Calculated properties

SrCo2In2 (I4/mmm)
functional: SevenNet-0 (machine-learned potential)
lowest optical-branch frequency at the BZ center (negative for an imaginary mode): -84.06 cm⁻¹

NaSr2ReN4 (P21/m)
functional: r2SCAN
electron DOS mass m_de: 1.1 m_0
effective density of states at the conduction band edge at room temperature: 2.9e+19 cm^-3
ΔE to next CB: 0.71 eV
m_h: 2.3 m_0
hole density-of-states effective mass: 5.8 m_0
N_v at room temperature: 3.5e+20 cm^-3

Ni3Al2Si (nickel aluminum silicide) (Cmmm)
functional: r2SCAN
atomic volume: 11.5 Å³/atom

Zn2SnSe4 (zinc tin selenide) (I-42m)
functional: r2SCAN+rVV10
Pugh's ratio B/G: 1.75
longitudinal speed of sound: 3.65 km/s
transverse elastic wave velocity v_t: 2.08 km/s
Debye-averaged speed of sound: 2.31 km/s
Θ_D: 235 K
theoretical minimum κ_L: 0.51 W m⁻¹ K⁻¹

Ti4AuSnC2 (titanium gold tin carbide) (P-6m2), at the lattice parameters of V4AuSnC2
functional: PBEsol
electron-phonon resistivity at 300 K: 32.5 uOhm cm

KMg4AsP2 (P4/mmm)
functional: r2SCAN
effective mass of electrons in the (001) plane: 0.35 m_0
electron effective mass along c: 0.71 m_0

Ga5Al6 intermetallic (C2/m)
functional: r2SCAN
avg. Bader vol. (Ga): 20.1 Å3
avg. Bader vol. (Al): 14.9 Å3

RbLi2AcBr6 (R-3)
functional: r2SCAN+rVV10
E_f: -1.97 eV per atom

Sc6Ag3Zn intermetallic (P2_1/m)
functional: r2SCAN
mean Bader effective charge Q_B of Sc: 1.34 e
mean Bader effective charge Q_B of Ag: -1.99 e
mean Bader effective charge Q_B of Zn: -2.09 e

TlCuFeSe2 (I-4m2)
functional: r2SCAN
NN Cu–Se separation: 2.48 angstrom
NN Fe–Se separation: 2.48 angstrom
NN Tl–Se separation: 3.47 angstrom

Mg4P6N12S (I-43m), F incorporated on the S sublattice
functional: r2SCAN with HSE06 band edges
number of singly occupied orbitals in the +1 charge state: 0.00
number of singly occupied orbitals in the 0 charge state: 1
number of singly occupied orbitals in the -1 charge state: 0.00
number of singly occupied orbitals in the -2 charge state: 1

BaScMg2 intermetallic (P4/mmm)
functional: r2SCAN
imaginary part of the dielectric constant due to interband transitions at 0.5 eV: 54
imaginary part of the dielectric constant due to interband transitions at 0.75 eV: 46
imaginary part of the dielectric constant due to interband transitions at 1 eV: 27
imaginary part of the dielectric constant due to interband transitions at 1.25 eV: 20
imaginary part of the dielectric constant due to interband transitions at 1.5 eV: 19
imaginary part of the dielectric constant due to interband transitions at 2 eV: 12

YAuZn3 intermetallic (Cmcm)
functional: r2SCAN
bare plasma frequency ω_pl: 5.93 eV
r.m.s. Fermi speed: 7.52 ×10⁵ m/s
ρ_0λ product: 11.1 ×10⁻¹⁶ Ω m²
smallest principal plasma frequency: 5.37 eV
ω_p,max: 6.44 eV
resistivity–mean free path product along the best axis: 9.32 ×10⁻¹⁶ Ω m²

Sc4CoRh2Zn intermetallic (R-3m)
functional: r2SCAN
NN Sc–Co separation: 2.72 angstrom
NN Sc–Rh separation: 2.74 angstrom
NN Sc–Zn separation: 2.82 angstrom

SrHSCl (P6_3mc)
functional: MN15
calculated minimum direct energy gap: 6.082 eV

Pt12Ga3Sb (platinum gallium antimonide) (P4/mmm)
functional: r2SCAN
reflectance at a wavelength of 450 nm: 62 %
reflectance at a wavelength of 550 nm: 61 %
reflectance at a wavelength of 633 nm: 62 %
reflectance at a wavelength of 650 nm: 62 %

oxygen difluoride (Imm2)
functional: r2SCAN+rVV10
shear modulus: 4 GPa
Young's modulus (Y): 10 GPa

Y3AgAu2Zn2In (Amm2)
functional: r2SCAN
N(E_F) including spin-orbit coupling: 0.55 per eV per atom

Ca2IrGe2 (calcium iridium germanide) (P4/mbm)
functional: r2SCAN
E_f: -0.70 eV per atom

NiPtCu8 intermetallic (P4/m), (001) plane strained biaxially by +1.6%, remaining dimensions unchanged
functional: EAM (force field)
energy relative to the unstrained structure: 4.899 meV atom⁻¹
average of the two in-plane principal stresses (tension taken as positive): 3.787 GPa

chromium tetraphosphide (C2/m)
functional: r2SCAN
elastic stiffness C46: -20.5 GPa

HfTi4Te10 (hafnium titanium telluride) (P-3m1)
functional: r2SCAN+D3(BJ)
cell length a: 3.819 angstrom
c: 32.83 angstrom

Ga5P3Te2S (Pmm2)
functional: r2SCAN
E above hull: 46 meV atom⁻¹
cohesive energy E_c: 3.39 eV per atom
ρ: 4.66 g/cm3
formation energy per atom including spin-orbit coupling: -0.488 eV per atom

CsCrP2Se4S3 (C2)
functional: r2SCAN+rVV10
electron DOS mass m_de: 6.2 m_0
effective density of states at the conduction band edge at room temperature: 3.9e+20 cm^-3
E(next same-spin CB) − E(lowest CB): 0.01 eV
m_h: 5.2 m_0
hole density-of-states effective mass: 5.2 m_0
N_v at room temperature: 3e+20 cm^-3

zircon-type ScVO4 (I41/amd)
functional: r2SCAN
lowest optical-branch frequency at the BZ center (negative for an imaginary mode): 104.1 cm⁻¹

C18H10FeN4 (P-1)
functional: HSE06
calculated electronic band gap: 2.01 eV

BaZn3(NH2)3ClF4 (P1)
functional: r2SCAN
hole self-trapping energy: 1.31 eV
depth of the hole polaron level: 2.69 eV

BeCdSn2As4 (beryllium cadmium tin arsenide) (I-4), Li incorporated on the Cd sublattice
functional: HSE06
charge-state transition level (-1/0) referenced to the VBM: 0.02 eV
charge-state transition level (-1/0) under the CBM: 0.81 eV

Sr2Ag15Zn2 intermetallic (R-3m)
functional: r2SCAN
real part of the dielectric constant at a wavelength of 633 nm: -17
imaginary dielectric function ε_2(633 nm): 6.2

Ba2NbSnO6 (Fm-3m)
functional: SCAN+rVV10
average DOS within approximately ±0.2 eV of the Fermi level: 0.172 states/eV per atom

Li5Ir4F (P2/m)
functional: r2SCAN+rVV10
remark: the magnetic order is undecided
maximum local magnetic moment: 0.14 μB
saturation magnetic polarisation J_s: 0.00 T
magnitude of the spin polarization at the Fermi level: 0.00 %
energy change from FM to the most stable non-FM ordering: 0.0 meV per magnetic atom

Ca6Sb2AsP (P2_1/c), As vacancy
functional: r2SCAN+rVV10 with HSE06 band edges
charge-state transition level (+1/+2) referenced to the VBM: 0.77 eV
charge-state transition level (+1/+2) under the CBM: 0.93 eV
charge-state transition level (0/+1) referenced to the VBM: 1.46 eV
charge-state transition level (0/+1) under the CBM: 0.24 eV